Compound, Space group, Method, Conduction-band-edge exchange splitting ΔEex (G₀W₀/HSE06 + SOC) [eV], "Energy of the lowest unoccupied d state above the CBM (G0W0 on HSE06, with SOC) [eV]"
ScMoO2, "C2/c, no. 15", spin-polarised G₀W₀@HSE06 (with r2SCAN+U's spin-orbit coupling added), 0.00, 1.06